Simulation summary

At the DFT (PBE) level, LuIn2GaO6 (space group #146) (remark: doubtful) shows a unit cell volume (hexagonal axes) of 376.7 Å³ and a number of atoms in the cell of 30.
According to DFT (PBEsol), BaCuO2 (space group P4/mmm) has a unit cell volume (4 atoms) of 58.84 Å³ and a volume per atom of 14.71 Å³.